First-principles data

U2CuSb4 (P-4m2, tetragonal)
functional: r²SCAN
energy above hull: 0.0 meV/atom
cohesive energy: 4.11 eV/atom
states at Fermi level: 0.56 per eV per atom
unenhanced Sommerfeld coefficient: 9.24 mJ/(mol K²)
density: 9.49 g/cm³
formation energy with spin-orbit coupling: -0.528 eV/atom

V3Ni12Ga (P4/mmm, tetragonal)
functional: r²SCAN
energy above hull: 34 meV/atom
cohesive energy: 4.76 eV/atom
states at Fermi level: 0.78 per eV per atom
unenhanced Sommerfeld coefficient: 29.4 mJ/(mol K²)
density: 8.79 g/cm³